Simulation summary

Calculations on orthorhombic BeCoB3 (space group Pmn21, no. 31) with PBEsol yield a G of 149 GPa and an elastic modulus (E) of 368 GPa.
Calculations on SiH4Se (space group Amm2) with HSE06 yield a computed lowest direct bandgap of 4.10 eV and a computed E_g (with SOC) of 4.09 eV.
With HSE06, we obtain for Sn on C's site in 4H-SiC (space group P63mc) (site 2b at 1/3 2/3 0.44) an E(+3/+2) - E_VBM of 0.08 eV, an E_CBM - E(+3/+2) of 3.06 eV, an E(+2/+1) - E_VBM of 0.41 eV, an E_CBM - E(+2/+1) of 2.73 eV, an E(+1/0) - E_VBM of 0.92 eV and an E_CBM - E(+1/0) of 2.22 eV.
Calculations on rhombohedral HfZnO3 (space group R3c, no. 161) (+0.75% strain applied along the [1-100] axis) with r2SCAN yield a static dielectric constant κ of 28.6.
With r2SCAN, we obtain for tetragonal IrLa2Ca2 (space group P4/mmm, no. 123) an ε_2 at 0.5 eV excluding the intraband (Drude) term of 42, an ε_2 at 0.75 eV excluding the intraband (Drude) term of 32, an ε_2 at 1 eV excluding the intraband (Drude) term of 30, an ε_2 at 1.25 eV excluding the intraband (Drude) term of 26, an ε_2 at 1.5 eV excluding the intraband (Drude) term of 19 and an ε_2 at 2 eV excluding the intraband (Drude) term of 16.
With r2SCAN+rVV10, we obtain for rhombohedral La2Ge2Se (space group R-3m, no. 166) a Re ε_r at 633 nm wavelength of -7.6 and an imaginary relative permittivity (2nk) at 633 nm of 14.
Calculations on rhombohedral KAl3S2O14H6 (space group R-3m, no. 166) with r2SCAN0 yield an isotropic shear modulus of 54.0 GPa, an orientation-averaged Young's modulus of 127 GPa, a Poisson's ratio (polycrystalline average) of 0.179, an elastic constant C11 of 200 GPa, an elastic constant C12 of 51.2 GPa and an elastic constant C13 of 26.0 GPa.
With r2SCAN, we obtain for monoclinic Al5Pt11 (space group P2/m, no. 10) a stiffness coefficient c11 of 379 GPa, a stiffness coefficient c12 of 185 GPa, a stiffness coefficient c13 of 140 GPa, a stiffness coefficient c22 of 341 GPa, a stiffness coefficient c23 of 182 GPa and a stiffness coefficient c33 of 358 GPa.
With r2SCAN, we obtain for orthorhombic Mg2CuF6 (space group Cmce, no. 64) an energy above the convex hull of 86 meV atom⁻¹, an atomization energy per atom of 4.48 eV/atom and a density ρ of 3.92 g/cc.
Calculations on tetragonal InPd2Zr3 (space group P4/mmm, no. 123) with r2SCAN yield a V_zz at the Pd nucleus of -1.13 ×10²¹ V/m², a palladium electric field gradient (EFG) asymmetry parameter of 0.00, a magnitude of the Pd quadrupole coupling constant of 18.0 MHz, a Pd NQR frequency ν_NQR (highest line) of 5.39 MHz, a V_zz at the In nucleus of -14.2 ×10²¹ V/m² and an indium electric field gradient (EFG) asymmetry parameter of 0.00.
Calculations on MgZr2Pd3 (space group P4/mmm) with r2SCAN yield a bulk resistivity times mean free path along the axis where the product is largest of 18.2 ×10⁻¹⁶ Ω m².
With r2SCAN+U, we obtain for trigonal CeBaLiCl6 (space group P-31c, no. 163) an energy above the convex hull of 63 meV atom⁻¹ and a density ρ of 2.98 g/cc.